DFT results

DFT (r2SCAN) gives MgMn4SeTe4 (#160) (remark: another spin order may be lower) a total magnetic moment of 20.0 μB per formula unit.
DFT (r2SCAN) gives CeB2C2 (#140) (remark: the magnetic order is undecided) a net magnetic moment per formula unit of 0.99 μB.
DFT (r2SCAN) gives (NH4)3CsSn4F12 (#146) a net moment of 0.00 μB/formula unit.
DFT (PBE) gives Pd9Te8 (#225) a magnetic moment of 0.00 μB/formula unit.
DFT (PBE) predicts that Ta3Nb2Si2B (Fmmm) has a net magnetic moment of 0.00 μB per formula unit.
DFT (r2SCAN) predicts that Ti6CP2 (#12) has a magnetic moment of 0.00 μB per formula unit.
DFT (r2SCAN) predicts that hexagonal CsVCl3 (P63/mmc) (remark: other calculations of this phase find no net moment) has a total spin moment of 3.00 μB/formula unit.
DFT (r2SCAN) predicts that Rb2Mn3SnF12 (#166) (remark: another spin order may be lower) has a total magnetic moment of 5.00 μB per formula unit.
MS-B86bl predicts that Ta2MnVPt4 (#65) (remark: another spin order may be lower) has a total spin moment of 3.70 μB per formula unit.
DFT (r2SCAN) predicts that Fe2GeSi (#187) (remark: another spin order may be lower) has a net moment of 3.55 μB/formula unit.
hybrid DFT (HSE06) predicts that CdMnTe2 (P3m1) (remark: not the ground state) has a magnetic moment of 5.0 μB per formula unit.
DFT (r2SCAN) predicts that Co8Sn (#139) has a net moment of 14.19 μB/formula unit.